With DD-RSH-CAM, we obtain for chalcopyrite ZnSiN$_{2}$ (+1.2% biaxial strain in the (001) plane) a theoretical lowest direct band-gap energy E$_{dir}$ of 5.456 eV.

With r²SCAN, we obtain for gallium chromium titanium selenide (GaCr$_{3}$TiSe$_{8}$) in R3m, rhombohedral a Ga c-axis RMS displacement at 298 K of 0.087 angstrom, a √⟨u_⊥c²⟩ of Ga at 298 K of 0.087 angstrom, a Cr c-axis RMS displacement at 298 K of 0.086 angstrom, a √⟨u_⊥c²⟩ of Cr at 298 K of 0.084 angstrom, a Ti c-axis RMS displacement at 298 K of 0.081 angstrom and a √⟨u_⊥c²⟩ of Ti at 298 K of 0.098 angstrom.

Calculations on the V-Rh-Cu compound V$_{6}$RhCu in Pm$\bar{3}$, cubic with r2SCAN with the coupling to phonons yield an electronic specific heat coefficient γ calculated with r2SCAN of 26.78 mJ/(mol K²).

Calculations on silver niobium sulfide (Ag$_{7}$NbS$_{6}$) in P1, triclinic with r²SCAN yield a NN Nb–S separation of 2.31 angstrom and a NN Ag–S separation of 2.40 angstrom.